[HSE06] monoclinic Ti(SeO3)2 (space group P2_1/c, No. 14): clamped-ion dielectric permittivity ε(∞) = 3.98, n = 2.00, birefringence magnitude = 0.206, sub-bandgap reflectance = 0.110, electronic contribution to the polarizability = 15.1 Å³ per formula unit
[HSE06] orthorhombic Ba5(BO3)3(CN) (space group C222_1, No. 20): clamped-ion dielectric permittivity ε(∞) = 2.96, n = 1.72, birefringence magnitude = 0.024, sub-bandgap reflectance = 0.070, electronic contribution to the polarizability = 29.2 Å³ per formula unit
[HSE06] monoclinic Sn2P2S6 (space group Pc, No. 7): clamped-ion dielectric permittivity ε(∞) = 6.21, n = 2.49, birefringence magnitude = 0.158, sub-bandgap reflectance = 0.182, electronic contribution to the polarizability = 37.4 Å³ per formula unit [experiment: refractive index = 2.8 (single crystal, at 1313 nm)]
[HSE06] monoclinic Lu2WO6 (space group P2/c, No. 13): clamped-ion dielectric permittivity ε(∞) = 4.34, n = 2.08, birefringence magnitude = 0.089, sub-bandgap reflectance = 0.124, electronic contribution to the polarizability = 13.5 Å³ per formula unit
[r²SCAN+U and HSE06] orthorhombic NdCrO3 (space group Pnma, No. 62): clamped-ion dielectric permittivity ε(∞) = 4.82, ionic permittivity = 12.4, n = 2.20, birefringence magnitude = 0.022, sub-bandgap reflectance = 0.140, electronic contribution to the polarizability = 7.72 Å³ per formula unit
[HSE06] orthorhombic BiAuO3 (space group Pbcm, No. 57): clamped-ion dielectric permittivity ε(∞) = 6.22, n = 2.49, birefringence magnitude = 0.406, sub-bandgap reflectance = 0.183, electronic contribution to the polarizability = 11.2 Å³ per formula unit
[r²SCAN and r²SCAN+rVV10] monoclinic KYGeS4 (space group P2_1, No. 4): clamped-ion dielectric permittivity ε(∞) = 4.54, ionic permittivity = 4.84, n = 2.13, birefringence magnitude = 0.291, sub-bandgap reflectance = 0.130, electronic contribution to the polarizability = 22.5 Å³ per formula unit
[HSE06] trigonal Y3Ga5ZrO14 (space group P321, No. 150): clamped-ion dielectric permittivity ε(∞) = 3.62, n = 1.90, birefringence magnitude = 0.054, sub-bandgap reflectance = 0.097, electronic contribution to the polarizability = 31.6 Å³ per formula unit
[r2SCAN] wurtzite MgTe: clamped-ion dielectric permittivity ε(∞) = 4.96
[r²SCAN and r²SCAN+rVV10] rhombohedral RbNdTe2 (space group R-3m, No. 166): clamped-ion dielectric permittivity ε(∞) = 5.95, ionic permittivity = 6.52, n = 2.44, birefringence magnitude = 0.399, sub-bandgap reflectance = 0.175, electronic contribution to the polarizability = 23.1 Å³ per formula unit
[r²SCAN and HSE06] La6RhO12 (space group R-3): clamped-ion dielectric permittivity ε(∞) = 5.35, ionic permittivity = 21.3, n = 2.31, birefringence magnitude = 0.107, sub-bandgap reflectance = 0.157, electronic contribution to the polarizability = 42.9 Å³ per formula unit
[r2SCAN] KNbO3 (space group Amm2) (remark: has imaginary modes): clamped-ion dielectric permittivity ε(∞) = 4.89, n = 2.21, birefringence magnitude = 0.178, sub-bandgap reflectance = 0.142, electronic contribution to the polarizability = 8.78 Å³ per formula unit, highest polar longitudinal optical phonon frequency = 826 cm⁻¹ [experiment: electronic permittivity = 4.69, refractive index = 2.33 (at 633 nm), size of the birefringence = 0.1323 (orthorhombic, single crystal, at 1064 nm)]
[HSE06] Zn4O3S (space group I-42m): clamped-ion dielectric permittivity ε(∞) = 4.32, n = 2.08, birefringence magnitude = 0.023, sub-bandgap reflectance = 0.123, electronic contribution to the polarizability = 13.5 Å³ per formula unit
[HSE06, on the structure from r²SCAN+U] Na2LiMn(CO3)(PO4) (space group P1): clamped-ion dielectric permittivity ε(∞) = 2.47
[r2SCAN] DyAlO3 perovskite: clamped-ion dielectric permittivity ε(∞) = 3.86, ionic permittivity = 12.5, n = 1.96, birefringence magnitude = 0.035, sub-bandgap reflectance = 0.106, electronic contribution to the polarizability = 5.91 Å³ per formula unit
[r2SCAN] triclinic MnSi3P5 (space group P1, No. 1): clamped-ion dielectric permittivity ε(∞) = 17.85, lowest optical phonon frequency = 213 cm⁻¹, maximum phonon frequency ω_max at Γ (with NAC) = 505 cm⁻¹, maximum principal refractive index n_max = 4.50, average Born effective charge of Mn = -8.16 e
[HSE06] rhombohedral Mg2FeRuO6 (space group R3, No. 146): clamped-ion dielectric permittivity ε(∞) = 5.92, n = 2.43, birefringence magnitude = 0.001, sub-bandgap reflectance = 0.174, electronic contribution to the polarizability = 15.2 Å³ per formula unit
[r2SCAN] monoclinic Na2P2S6 (space group P2_1/m, No. 11): clamped-ion dielectric permittivity ε(∞) = 3.95, ionic permittivity = 2.55, n = 1.99, birefringence magnitude = 0.277, sub-bandgap reflectance = 0.109, electronic contribution to the polarizability = 28.5 Å³ per formula unit
[r2SCAN] rhombohedral LiScS2 (space group R-3m, No. 166): clamped-ion dielectric permittivity ε(∞) = 6.16, ionic permittivity = 13.0, n = 2.48, birefringence magnitude = 0.338, sub-bandgap reflectance = 0.181, electronic contribution to the polarizability = 10.8 Å³ per formula unit
[HSE06] orthorhombic KCuThS3 (space group Cmcm, No. 63): clamped-ion dielectric permittivity ε(∞) = 4.87, n = 2.21, birefringence magnitude = 0.429, sub-bandgap reflectance = 0.142, electronic contribution to the polarizability = 20.3 Å³ per formula unit
[HSE06] trigonal CoRe2O8 (space group P-3m1, No. 164): clamped-ion dielectric permittivity ε(∞) = 3.12, n = 1.77, birefringence magnitude = 0.086, sub-bandgap reflectance = 0.077, electronic contribution to the polarizability = 16.7 Å³ per formula unit
[r²SCAN and r²SCAN+rVV10] tetragonal Ba2Sr2Bi2Se (space group I4/mmm, No. 139): clamped-ion dielectric permittivity ε(∞) = 9.27, n = 3.04, birefringence magnitude = 0.156, sub-bandgap reflectance = 0.256, electronic contribution to the polarizability = 51.2 Å³ per formula unit, highest polar longitudinal optical phonon frequency = 266 cm⁻¹
[HSE06] SrCl2·2H2O (space group C2/c): clamped-ion dielectric permittivity ε(∞) = 2.67, n = 1.63, birefringence magnitude = 0.066, sub-bandgap reflectance = 0.058, electronic contribution to the polarizability = 10.0 Å³ per formula unit [experiment: refractive index = 1.594 (at 589 nm)]
[HSE06] rhombohedral AgAsF6 (space group R-3, No. 148): clamped-ion dielectric permittivity ε(∞) = 2.13, n = 1.46, birefringence magnitude = 0.012, sub-bandgap reflectance = 0.035, electronic contribution to the polarizability = 7.31 Å³ per formula unit
[r2SCAN] NdAlO3 (space group R-3c): clamped-ion dielectric permittivity ε(∞) = 4.24, ionic permittivity = 19.2, n = 2.06, birefringence magnitude = 0.028, sub-bandgap reflectance = 0.120, electronic contribution to the polarizability = 6.58 Å³ per formula unit
[HSE06] monoclinic Ca3Cu3(AsO4)4 (space group P2_1/c, No. 14): clamped-ion dielectric permittivity ε(∞) = 3.12, n = 1.77, birefringence magnitude = 0.072, sub-bandgap reflectance = 0.077, electronic contribution to the polarizability = 33.9 Å³ per formula unit
[r²SCAN and r²SCAN+rVV10] K5CuSb2 (space group R-3m): clamped-ion dielectric permittivity ε(∞) = 5.74, ionic permittivity = 6.36, n = 2.40, birefringence magnitude = 0.420, sub-bandgap reflectance = 0.169, electronic contribution to the polarizability = 40.9 Å³ per formula unit
[r²SCAN and PBEsol+U] tetragonal Sr2CuFeO3S (space group P4/nmm, No. 129): clamped-ion dielectric permittivity ε(∞) = 6.32, ionic permittivity = 11.7, n = 2.51, birefringence magnitude = 0.218, sub-bandgap reflectance = 0.185, electronic contribution to the polarizability = 18.1 Å³ per formula unit
[HSE06] triclinic Bi4O7 (space group P-1, No. 2): clamped-ion dielectric permittivity ε(∞) = 5.63, n = 2.37, birefringence magnitude = 0.128, sub-bandgap reflectance = 0.166, electronic contribution to the polarizability = 24.9 Å³ per formula unit
[r2SCAN] Li7NbO6 (space group R3): clamped-ion dielectric permittivity ε(∞) = 3.39, ionic permittivity = 10.2, n = 1.84, birefringence magnitude = 0.047, sub-bandgap reflectance = 0.088, electronic contribution to the polarizability = 13.6 Å³ per formula unit
[HSE06] tetragonal CuAl2AsSe2 (space group I-4m2, No. 119): clamped-ion dielectric permittivity ε(∞) = 6.85, n = 2.62, birefringence magnitude = 0.020, sub-bandgap reflectance = 0.200, electronic contribution to the polarizability = 20.9 Å³ per formula unit
[HSE06] Pr2CuO4 (space group Cmce): clamped-ion dielectric permittivity ε(∞) = 4.75, n = 2.18, birefringence magnitude = 0.046, sub-bandgap reflectance = 0.137, electronic contribution to the polarizability = 12.4 Å³ per formula unit